DFT results

According to GGA-PBE, sodium manganate(VII) (NaMnO4) (space group Cmcm) has a ρ_calc of 2.37 g/cm^3, an energy above the lowest-energy combination of other phases of -76 meV per atom and an E_coh of 4.40 eV/atom.